Computed values

When Ca3Mg7Pd4 (C2/m) is calculated with r2SCAN+rVV10, the unit cell volume is 605.9 Å³, the number of formula units Z is 2 and the volume per atom is 21.64 Å³.